First-principles data

formula	symmetry	case	lab value	method	result
BiS2	C2/m	vanadium replacing Bi	-	r2SCAN+rVV10, against HSE06's band edges	defect donor level below the conduction band edge 1.55 eV; acceptor ionization energy 0.89 eV; depth of the defect's deepest level from the nearer band edge 0.80 eV
BaB2O4	Pbcn	-	BaB2O4 (β, R3c): band gap 6.2 eV (single crystal, 298 K, direct)	DFT (r2SCAN)	calculated band gap 5.26 eV